[r2SCAN] Ga4Ge3PtSr2 in #115: permittivity at 633 nm (ε1) = -1.8, permittivity at 633 nm (ε2) = 25
[HSE06] Ba2GaLiS4 in #11, (001) surface, outermost layer Ba, subsurface S, from the bulk band edges: surface electron affinity = 1.53 eV
[r2SCAN+rVV10] CsH2TeCl8 in P-1: field gradient Vzz (Cs) = 2.25 ×10²¹ V/m², field gradient's asymmetry (Cs) = 0.68, quadrupole coupling size (Cs) = 0.187 MHz, highest NQR line (Cs) = 0.038 MHz, field gradient Vzz (H) = 2.25 ×10²¹ V/m², field gradient's asymmetry (H) = 0.01
[PBEsol+DMFT at 600 K] NaMnAs in P4/nmm, double counting: following, kelvin: 600: magnetic ions' share of the states at the poorer edge of the gap by DMFT, taken as 0 if there is no gap or a wide band sets it = 43 %
[r2SCAN] Be4O7Te in #216: field gradient Vzz (Be) = 0.048 ×10²¹ V/m², field gradient's asymmetry (Be) = 0.00, quadrupole coupling size (Be) = 0.061 MHz, highest NQR line (Be) = 0.031 MHz, field gradient Vzz (Te) = 0.00 ×10²¹ V/m²
[r2SCAN] AgZr4 in #12: elastic constant (C44) = 46.7 GPa, elastic constant (C55) = 35.4 GPa, elastic constant (C66) = 40.0 GPa, elastic constant (C15) = 15.5 GPa, elastic constant (C25) = 8.5 GPa, elastic constant (C35) = -23.5 GPa
[HSE06 + SOC] NbP in #109: undoped Seebeck coefficient (300 K) = -19 μV/K, undoped Seebeck coefficient (600 K) = -10 μV/K, undoped Seebeck coefficient (900 K) = -9 μV/K
[the study of doping limits (r2SCAN+rVV10, against HSE06's band edges)] BaO in #194: p-type doping limit above the valence-band top = -0.16 eV, n-type doping limit below the conduction-band bottom = -0.36 eV
[r2SCAN+rVV10] RbKCd2Cl6 in Cmcm: volume = 30.2 Å³ per atom
[r2SCAN+rVV10] Pt(110) [Fm-3m] deposited on YGe3(010) [Cmcm], lattice match 2: work of separation = 4.81 J/m², shortest distance across = 2.52 Å, contact potential = 2.78 eV
[WC] As4BaMg4Sr in #12: formation energy = -1.03 eV per atom
[r2SCAN] B6TiVW in #187: largest atomic moment = 0.66 μB, magnetisation = 0.00 T, size of the spin polarisation at Fermi level = 0.00 %, lead of parallel spins over the best other order = -10 meV per magnetic atom
[HSE06] IrRu2Zr3 in #123: density of states within about 0.4 eV of the Fermi level = 0.405 states/eV per atom
[r2SCAN with HSE06 band edges] α-BeO, vanadium-for-beryllium substitution, in the growth that favours it most: formation energy with Fermi level at valence band top (charge +3) = -5.20 eV, formation energy with Fermi level at valence band top (charge +2) = -4.12 eV, formation energy with Fermi level at valence band top (charge 0) = 3.54 eV, formation energy with Fermi level at valence band top (charge -1) = 11.08 eV, formation energy with Fermi level at valence band top (charge -2) = 20.05 eV
[SCAN0] AsIn2P in #160, +3% biaxial strain in the (0001) plane (remark: doubtful: the step to a band edge, which was taken from another method's bands, may not hold here): computed band gap = 0.97 eV
[LDA] Ge2S6Si in #43 (remark: doubtful: it includes the strain energy of another functional's geometry): formation energy = -0.50 eV per atom
[r2SCAN+rVV10] Ba3OSb in #63: mean Bader basin volume (Ba) = 36.8 Å³, mean Bader basin volume (Sb) = 57.9 Å³, mean Bader basin volume (O) = 18.3 Å³
[r2SCAN with HSE06 band edges] Sr2MgMoO6 in I4/m, La on Sr's site (remark: further charges may be stable; Its formation energy is below zero at every Fermi level, so either the crystal takes up this defect in bulk, or a competing phase that would limit it isn't listed): unpaired electrons (charge +1) = 0.00, unpaired electrons (charge 0) = 1
[r2SCAN] FO2RbS in #11: highest phonon frequency = 1232 cm-1, highest longitudinal phonon frequency at gamma = 1232 cm-1, mean phonon frequency = 326 cm-1, Debye temperature of the mean phonon frequency = 625 K, widest phonon gap = 497 cm-1, zero point energy = 60.5 meV/atom
[r2SCAN+rVV10 with HSE06 band edges] HgCdO2(11-1) [C2/m] on a BN(0001) [P6_3/mmc] substrate: valence offset (film less substrate) = -0.245 eV, conduction offset (film less substrate) = -3.91 eV
[r2SCAN + SOC] tetragonal SrTiO3 in I4/mcm, electrons: Seebeck coefficient at 600 K (doping 1e+18 per cm³) = -712 μV/K, Seebeck coefficient at 600 K (doping 1e+19 per cm³) = -514 μV/K, Seebeck coefficient at 600 K (doping 1e+20 per cm³) = -318 μV/K, Seebeck coefficient at 600 K (doping 1e+21 per cm³) = -139 μV/K
[r2SCAN] MgPtNpO6 in P-31c: electron effective mass = 5.60 electron masses
[r2SCAN] N2O3Zr3 in #8: distance to the next valence band = 0.21 eV
[v2-sregTM] Al2CuISe3 in #8: electron effective mass = 0.20 electron masses
[r2SCAN] AgHfPd2 in #139: lowest optical phonon at the zone centre (negative if imaginary) = 108.9 cm⁻¹
[r2SCAN+rVV10] CeCsNaSe3 in #11: electron density of states mass = 29 m_e, effective density of conduction states at 300 K = 3.8e+21 per cm³, distance to the next conduction band = 0.00 eV, hole mass = 4.7 m_e, hole density of states mass = 4.6 m_e, effective density of valence states at 300 K = 2.5e+20 per cm³
[r2SCAN with HSE06's shift] amorphous 73.7HfO2–11.7Ta2O5–14.5SiO2 (mol%) (remark: a learned potential made the glass): computed Tauc gap = 5.113 eV, refractive index at 633 nm = 2.007
[derived from the RPA on the spins' coupling (on r2SCAN+U's orbitals)] Mn3Ga2O8 in C2/m: lead of the best antiparallel order over parallel spins by the RPA = 21 meV per magnetic atom
[r2SCAN] BaCd2 in #74: elastic constant (C44) = 4.6 GPa, elastic constant (C55) = 7.4 GPa, elastic constant (C66) = 3.5 GPa
[r2SCAN] CrFe8Nb3 in #160: magnetisation = 1.41 T, spin polarisation at Fermi level = 18 %
[r2SCAN] AuCuZn5 in #74: field gradient Vzz (Cu) = 1.15 ×10²¹ V/m², quadrupole coupling size (Cu) = 6.14 MHz, highest NQR line (Cu) = 3.07 MHz
[HSE06] cubic Laves phase GdNi2, calcium-for-gadolinium substitution, 25% Ca: density of states within about 0.4 eV of the Fermi level = 0.450 states/eV per atom, spin polarisation near the Fermi level = 46.80 %, net spin moment of the cell = 20.31 μB, largest spin moment on one atom = 7.380 μB